{"compound": "Ge2Si", "space_group": "I4_1/amd, no. 141", "system": "(101) surface, 3.9-Å-thick slab passivated with hydrogen", "method": "GLLB-SC", "computed band gap E_g [eV]": 3.03}
{"compound": "FeIrCl6", "space_group": "P-31c, no. 163", "method": "hybrid DFT (HSE06)", "computed band gap E_g [eV]": 1.97}
{"compound": "Ta2Nb5Co6", "space_group": "R-3m, no. 166", "system": "(10-11) surface, slab thickness = 12.6 Å", "method": "hybrid DFT (HSE06)", "computed band gap E_g [eV]": 0.00}
{"compound": "TlGaF6", "space_group": "R-3, no. 148", "system": "biaxial ε_∥ = +1.5%, (0001) plane", "method": "revM06", "computed band gap E_g [eV]": 7.24}
{"compound": "2H-WS2", "space_group": "P63/mmc", "system": "at 3 GPa", "method": "HSE06+D3(BJ)", "computed band gap E_g [eV]": 1.35, "expt.": "WS2 (2H, P63/mmc) at ambient pressure: band gap 1.35 eV (bulk)"}
{"compound": "Hf5S8", "space_group": "C2/m, no. 12", "method": "hybrid DFT (HSE06)", "computed band gap E_g [eV]": 0.00}
{"compound": "Li2Al2Te3Se", "space_group": "C2, no. 5", "method": "DFT (r2SCAN)", "computed band gap E_g [eV]": 2.81}
{"compound": "LiAc2TaS6", "space_group": "R-3, no. 148", "method": "hybrid DFT (HSE06)", "computed band gap E_g [eV]": 1.72}
{"compound": "LiHSe", "space_group": "P-1", "system": "on the lattice of InHSe", "method": "HSE06+D3(BJ)", "computed band gap E_g [eV]": 2.55}
{"compound": "C7H5Br2NO2", "space_group": "P-1, no. 2", "system": "[001] axis strained uniaxially by -3%", "method": "HSE06+D3(BJ)", "computed band gap E_g [eV]": 3.78}
{"compound": "Bi2P3N7", "space_group": "P-42_1m, no. 113", "method": "hybrid DFT (HSE06)", "computed band gap E_g [eV]": 2.98}
{"compound": "NaSrCu2ScTiS6", "space_group": "P2_1, no. 4", "method": "DFT (r2SCAN)", "computed band gap E_g [eV]": 0.44}
{"compound": "BaYCuO3", "space_group": "Pnma, no. 62", "method": "DFT (r2SCAN)", "computed band gap E_g [eV]": 2.68}
{"compound": "Sn2SeTe", "system": "sheet, -1% biaxial strain in its plane", "method": "DFT (LDA)", "computed band gap E_g [eV]": 0.67}
{"compound": "Sb4Te3S3", "space_group": "Cm", "method": "hybrid DFT (HSE06)", "computed band gap E_g [eV]": 0.36}
{"compound": "Ti2Ru3Ni2Al3", "space_group": "P4mm, no. 99", "system": "(110) surface, slab thickness = 8.5 Å", "method": "DFT (PBEsol)", "computed band gap E_g [eV]": 0.00}
{"compound": "BaCe2NiS5", "space_group": "I4/mcm, no. 140", "method": "DFT (r2SCAN)", "computed band gap E_g [eV]": 0.16}
{"compound": "CoFeSbO6", "space_group": "P-31c, no. 163", "method": "hybrid DFT (HSE06)", "computed band gap E_g [eV]": 1.94}
{"compound": "Cs3Pm2TmTe6", "space_group": "C2/m, no. 12", "method": "hybrid DFT (HSE06)", "remark": "4f levels left out", "computed band gap E_g [eV]": 1.88}
{"compound": "Cs2MgCl4", "space_group": "I4/mmm", "method": "hybrid DFT (HSE06)", "computed band gap E_g [eV]": 6.18}
{"compound": "SrOBr", "space_group": "C2/m", "system": "on the lattice of CaOBr", "method": "ωB97X", "computed band gap E_g [eV]": 9.99}
{"compound": "Na2BaSiO4", "space_group": "I-42m", "method": "DFT (r2SCAN)", "computed band gap E_g [eV]": 4.72}
{"compound": "ScTa2(P2O7)3", "space_group": "P2_1/c, no. 14", "method": "hybrid DFT (HSE06)", "computed band gap E_g [eV]": 0.00}
{"compound": "Sr2CrF6", "space_group": "P4_2/mnm, no. 136", "method": "hybrid DFT (HSE06)", "computed band gap E_g [eV]": 3.27}